Simulation summary

We ran rev-vdW-DF2 on B2NP in P-6m2 and found that its unit cell volume (Z = 1) is 52.96 Å³.
When Pd7Se2 in P2_1/c is calculated with DFT (r2SCAN), the unit cell volume (Z = 2) is 284.8 Å³.
When LaReSbBi in I4/mmm is calculated with DFT (PBEsol), the unit cell volume is 399.4 Å³ and the number of atoms in the cell is 16.
We ran DFT (PBE) on ordered Sn0.5Si2.5Ge2C in Cm and found that its unit cell volume (24 atoms) is 448.8 Å³ and its volume per atom is 18.70 Å³.
We ran DFT (r2SCAN) on AlBSb2 in R3m and found that its unit cell volume (hexagonal axes, 12 atoms) is 285.9 Å³.
We ran DFT (PBE) on calcium zirconate in R-3 and found that its unit cell volume (hexagonal axes) is 419.1 Å³ and its number of atoms in the cell is 30.
We ran r2SCAN+rVV10 on Cs2SrBr4 in Pbam and found that its unit cell volume (14 atoms) is 589.1 Å³.
When Au5Cd in P-62m is calculated with DFT-LDA, the unit cell volume (Z = 1) is 102.6 Å³.